At the hybrid DFT (HSE06) level, tetragonal Al₂SiTe in I4̄2d shows a magnetic moment of 0.00 μB per formula unit. According to r2SCAN+U, monoclinic Na₂Li₃Fe₅O₁₀ in Pm (remark: the magnetic order is undecided) has a magnetic moment of 22.50 μB per formula unit.